Simulation summary

When C₅H₇N₁₁O₆ in P1̄ (under 4 GPa) is calculated with rVV10, the longest H bond length in the first coordination shell is 1.079 angstrom and the (V − V0)/V0 is -12.57 %.
When SrCr₂C₂ in I4/mmm (ε_biax = +0.5% in the (001) plane) is calculated with HSE06 hybrid DFT, the D(E) averaged from about 0.2 eV below to about 0.2 eV above EF is 0.232 states/eV per atom, the near-EF spin polarization is 2.27 %, the maximum atom-resolved spin moment is 2.280 Bohr magnetons, the strain energy Es is 0.675 meV/atom and the mean in-plane normal stress in the tension-positive convention is 1.361 GPa.
When LiTaPtCd in F4̄3m is calculated with rSCAN, the formation energy is -0.32 eV atom⁻¹.
We ran r2SCAN+rVV10 on C19H16ClNO2 in P-1 and found that its mean C Bader volume is 9.9 Å3, its mean H Bader volume is 6.6 Å3, its mean O Bader volume is 16.1 Å3, its mean N Bader volume is 15.5 Å3 and its mean Cl Bader volume is 31.1 Å3.
We ran r2SCAN meta-GGA on La₂Ir₃CuSn₄ in P4̄m2 and found that its ρλ along the worst axis is 55.6 ×10⁻¹⁶ Ω m².
We ran r2SCAN+rVV10 on C₁₈H₂₂N₄O₄ in P1̄ and found that its electron effective mass at 19° from the normal to the bc plane is 2.4 m₀, its electron effective mass at 19° from the b axis is 7.1 m₀ and its conduction-band effective mass at 5° from the normal to the (001) plane is 19 m₀.
When USc₂C₃ in Immm is calculated with HSE06 hybrid DFT, the computed band gap is 0.22 eV.
We ran r2SCAN+rVV10 on the monoclinic NbSe₃(101̄)/fcc Al(100) interface and found that its interface separation energy is 0.45 J/m^2, its closest atomic contact across the interface is 2.52 angstrom and its junction contact potential is 0.44 eV.
We ran r2SCAN meta-GGA on Ba₃In₂ in C2/c and found that its energy width ΔE of the hyperbolic window is 0.00 eV and its mean imaginary part of the interband dielectric function from 800 to 2500 nm is 27.
When Rh₂ZnIn in P4/mmm is calculated with r2SCAN meta-GGA, the formation energy is -0.49 eV atom⁻¹.
We ran r2SCAN + SOC on positive charge carriers (holes) in Ba₄Ti₃O₁₀ in Fmm2 and found that its thermoelectric power at 900 K and a carrier density of 1e+18 cm⁻³ is 841 uV/K, its thermoelectric power at 900 K and a carrier density of 1e+19 cm⁻³ is 642 uV/K, its thermoelectric power at 900 K and a carrier density of 1e+20 cm⁻³ is 444 uV/K and its thermoelectric power at 900 K and a carrier density of 1e+21 cm⁻³ is 244 uV/K.
We ran r2SCAN meta-GGA on Sr₂Ni₃AuSb₄ in P4̄m2 and found that its Vzz at the Sr nucleus is 0.89 ×10²¹ V/m², its asymmetry parameter of the electric field gradient at Sr is 0.58, its Sr quadrupolar coupling magnitude is 6.56 MHz and its highest-frequency Sr NQR line is 1.06 MHz.
We ran HSE06 hybrid DFT on holes in ErCuPb in P63mc and found that its thermoelectric power at 900 K and a carrier density of 1e+18 cm⁻³ is -27 uV/K, its thermoelectric power at 900 K and a carrier density of 1e+19 cm⁻³ is -27 uV/K, its thermoelectric power at 900 K and a carrier density of 1e+20 cm⁻³ is -26 uV/K and its thermoelectric power at 900 K and a carrier density of 1e+21 cm⁻³ is 2 uV/K.
We ran r2SCAN meta-GGA on La2Rh5Cu2In in P4/mbm and found that its unscreened Drude plasma energy is 2.79 eV, its minimum unscreened ħω_p over polarizations is 2.38 eV, its lowest plasmon energy ħω_pl is 10.51 eV, its plasmonic quality factor −ε1/ε2 at 633 nm is 0.16, its solar absorptance of an opaque sample is 42 % and its light transmittance τv of a 10 nm layer is 26 %.
When AgGaSe₂ in P4̄m2 (uniaxial [110] strain of +2.4%, laterally clamped) is calculated with PET-OMat-S (machine-learned potential), the strain energy Es is 2.798 meV/atom and the axial stress under uniaxial loading (tensile positive) is 1.433 GPa.
We ran r2SCAN+rVV10 on Ba₂Ag₄Bi₃Sb in P4̄m2 and found that its formation energy is -0.48 eV atom⁻¹.